DFT results

Zr2Pt2Ga in C2/c; HSE06; DOS within ~0.2 eV of E_F 0.640 states/eV per atom